First-principles data

tetragonal Al2AsP in P-4m2 was studied in PBEsol, where its unit cell volume equals 86.81 Å³ and its number of formula units Z equals 1.

Within r2SCAN, face-centered cubic rhodium is found to have a cell volume of 55.06 Å³ and a number of atoms in the cell of 4.